We ran r2SCAN+rVV10 on ScMnInBi3 (space group P2) and found that its volume is 25.4 A^3/atom. We ran DFT-PBEsol on AgBC4P3N (space group R3m) and found that its volume is 24.1 A^3/atom. We ran HSE06 + SOC on hole transport in K2ZnBr4 (space group P2_1) and found that its maximum PF/τ at 300 K is 7.7 ×10¹⁰ W/(m K² s), its maximum PF/τ at 600 K is 17 ×10¹⁰ W/(m K² s) and its maximum PF/τ at 900 K is 21 ×10¹⁰ W/(m K² s). When FrK2Ag3Bi2 (space group R-3m) is calculated with DFT-HSE06, the computed bandgap is 1.37 eV. We ran r2SCAN+U on HgNi2TeO6 (space group R3) and found that its conduction-band effective mass parallel to the ab plane is 0.30 m_0 and its c-axis electron effective mass is 0.29 m_0. When V3Ni13Cu2 (010) (space group Cmmm) is calculated with RPBE (remark: on the Ni side of (010), next to Ni), the RPBE energy barrier for dissociative chemisorption of CO2(g) is 0.74 eV, the transition-state energy ETS for dissociative adsorption of CO2 with the RPBE functional is 0.74 eV and the final-state energy EFS for CO2 dissociation (adjacent fragments, RPBE) is 0.63 eV. We ran optB88-vdW on YTa3Al8 (space group R3m) and found that its ΔEf is -0.22 eV/atom. When Ba2Mg2B2TeO10 (space group Cmce) is calculated with DFT-r2SCAN, the E_hull is 0.0 meV per atom, the cohesive energy is 5.61 eV/atom, the theoretical density is 5.04 g/cm3 and the formation energy E_f calculated with spin–orbit coupling (SOC) is -2.635 eV/atom. When substitutional Cl on the Se site (Cl(Se)) in CoPSe (space group Pbca) is calculated with r2SCAN with HSE06 band edges (remark: further charges may be stable), the E(+/0) - E_VBM is 1.43 eV and the donor ionization energy (+/0) is 0.04 eV. When NaZn(CO3)(OH) (space group Pc) is calculated with DFT-r2SCAN, the εs is 7.6. We ran DFT-r2SCAN on Ca2P2S6 (space group P2_1/c) and found that its elastic modulus c46 is 1.3 GPa. We ran DFT-r2SCAN on La8Pb5Ge (space group I-4) and found that its theoretical density is 7.73 g/cm3, its signed distance to the hull of all other phases (positive above) is 11 meV per atom, its cohesive energy is 4.39 eV/atom and its total density of states (TDOS) at EF is 0.05 per eV per atom. When BaCaPdO3 (space group C2/m) is calculated with DFT-HSE06, the computed bandgap is 2.11 eV. We ran DFT-r2SCAN on EuAgP (space group P6_3/mmc) and found that its ε2^inter(3 eV) is 16 and its ε2^inter(5 eV) is 8.2. When Be5Sc (space group P6/mmm) is calculated with MS2, the electronic DOS in a window of about ±0.2 eV centered on the Fermi energy is 0.266 states/eV per atom. When Ba2Co2ClF7 (space group P2_1/m) is calculated with r2SCAN+U, the E_hull is 0.0 meV per atom and the theoretical density is 4.89 g/cm3. We ran HISS on TaNbV3Al (space group R3m) and found that its electronic DOS in a window of about ±0.4 eV centered on the Fermi energy is 0.755 states/eV per atom and its ΔE_mix vs. R-3m Nb2V3Al and R-3m Ta2V3Al is 0.499 meV per atom. We ran DFT-r2SCAN on FeNi2Cu (space group P4/mmm) and found that its optical absorption per unit volume of a small spherical particle in water between 400 and 700 nm is 15 μm²/μm³ and its optical absorption per unit volume of a small spherical particle in water between 700 and 1350 nm is 4.6 μm²/μm³. We ran DFT-r2SCAN on Cs2CuVTe3S (space group P-1) (temperature: 300) and found that its phonon thermal conductivity κph in the direction where it is highest, from the Boltzmann equation with r2SCAN at 300 K is 0.51 W/(m K), its directionally averaged lattice thermal conductivity κl at 300 K for a monoisotopic composition (Peierls–Boltzmann equation, r2SCAN) is 0.30 W/(m K), its four-phonon scattering fraction for heat-carrying modes at 300 K from the Boltzmann transport equation with r2SCAN is 21.2 %, its thermal-conductivity-weighted median phonon mean free path at 300 K from r2SCAN BTE calculations is 6.1 nm, its r2SCAN-BTE κl ∥ a at 300 K is 0.51 W/(m K) and its lattice thermal cond. κ_latt ∥ b (T = 300 K, r2SCAN, Boltzmann eq.) is 0.27 W/(m K). We ran DFT-r2SCAN on NaPdO(AsO4) (space group C2/c) and found that its ΔEf is -1.15 eV/atom. We ran DFT-r2SCAN on MoPtSi (space group Pnma) and found that its ε2^inter(3 eV) is 15 and its ε2^inter(5 eV) is 12. We ran DFT-r2SCAN on Ca3C3Se (space group P3m1) and found that its density-of-states mass of conduction electrons is 3.6 m_0, its conduction-band effective DOS at 300 K is 1.7e+20 cm⁻³, its energy offset of the second conduction band from the first is 0.56 eV, its effective mass (holes) is 4.0 m_0, its DOS effective mass m*_DOS (holes) is 5.9 m_0 and its VB effective density of states at 300 K is 3.6e+20 cm⁻³. We ran DFT-r2SCAN on Y5Te2 (space group C2/c) and found that its γ (most stable face and termination) is 0.69 J m-2. When Mg2MnIrO6 (space group R3) is calculated with r2SCAN+U, the net spin moment is 0.20 μ_B/atom.